Calculated properties

Formula, Symmetry, Method, Result
Mg3Hg5S6Se2, P3m1, r²SCAN, unit cell volume 410.3 Å³; number of atoms in the cell 16
double perovskite Sr₂AlTaO₆, Fm3̄m, PET-MAD-S 1.6 (machine-learned potential), unit cell volume (40 atoms) 472.2 Å³; volume per atom 11.81 Å³